First-principles data

Ru2CoAl4 (R-3m), -2% uniaxial strain along [11-20] by PET-OMat-S (machine-learned potential) → lowest zone-center optical phonon frequency (negative if imaginary) 97.44 cm^-1
MoRh3Al2 (P4/mmm, tetragonal) by PBEsol → lowest zone-center optical phonon frequency (negative if imaginary) 116.5 cm^-1
ScTa3Nb4 (P4/mmm, tetragonal) by PBEsol → lowest zone-center optical phonon frequency (negative if imaginary) 83.79 cm^-1
NaBaAgSnS4 (I-4, tetragonal) by PBEsol → lowest zone-center optical phonon frequency (negative if imaginary) 36.18 cm^-1, relative permittivity εr (electronic contribution, averaged over directions) 6.018, zero-frequency electronic refractive index (directional average) 2.453
ZrSiC2 (P63mc, hexagonal) by PET-OMAD-S+D3(BJ) (machine-learned potential) → lowest zone-center optical phonon frequency (negative if imaginary) 57.04 cm^-1
TiNiCuAl (F-43m, cubic), (001)-plane biaxial strain: -1% by MACE-MPA-0 (machine-learned potential) → lowest zone-center optical phonon frequency (negative if imaginary) 118.3 cm^-1
Mg4IrCu (I422, tetragonal) by r2SCAN → lowest zone-center optical phonon frequency (negative if imaginary) 88.39 cm^-1
WSiGe (P3212, trigonal), constrained to the TaSiGe lattice by r2SCAN → lowest zone-center optical phonon frequency (negative if imaginary) 103.8 cm^-1
TaCu2 (P6/mmm, hexagonal) by LDA → lowest zone-center optical phonon frequency (negative if imaginary) 111.2 cm^-1
CoPd5 (P-62m, hexagonal) by HSE06 (remark: doubtful: the run may have ended in a false, metastable or unconverged electronic or spin state) → lowest zone-center optical phonon frequency (negative if imaginary) -190.7 cm^-1
BaNiZnH6 (P-6m2) by r2SCAN → lowest zone-center optical phonon frequency (negative if imaginary) 105.6 cm^-1
BiGaF6 (R-3, rhombohedral), (11-20)-plane biaxial strain: -1% by PBEsol → lowest zone-center optical phonon frequency (negative if imaginary) 106.0 cm^-1
NbFeNiSi2 (I-4m2, tetragonal), constrained to the ZrFeNiSi2 lattice by HSE06 → lowest zone-center optical phonon frequency (negative if imaginary) 104.6 cm^-1
diboron trisulfide (Cmc21, orthorhombic), [100] axis strained uniaxially by +1% by PBEsol → lowest zone-center optical phonon frequency (negative if imaginary) 153.5 cm^-1, relative permittivity εr (electronic contribution, averaged over directions) 7.503, zero-frequency electronic refractive index (directional average) 2.739
LaAl3C3 (P63/mmc, hexagonal) by PBEsol → lowest zone-center optical phonon frequency (negative if imaginary) -130.8 cm^-1
NiAg8 (I4/mmm, tetragonal) by PET-OMat-S (machine-learned potential) → lowest zone-center optical phonon frequency (negative if imaginary) 78.48 cm^-1